Computed values

Crystal  Symmetry  Theory  Remark  Result
triclinic V4OF11  P1, no. 1  r2SCAN + SOC  -  spin magnetisation 0.41 T
rhombohedral Pd3Te2Se6  R-3, no. 148  r²SCAN  -  colour CIELAB (L*) 72; colour CIELAB (a*) 1; colour CIELAB (b*) 4; colour CIELAB (C*) 4
LaPd3(100) (Pm-3m) grown on SrZrO3(010) (Pnma)  -  r2SCAN+rVV10  this method failed a lab check: work of separation  work of separation 2.24 J/m²
monoclinic PtSr2Si2  C2/m, no. 12  r²SCAN  -  states at Fermi level with spin-orbit coupling 0.48 per eV per atom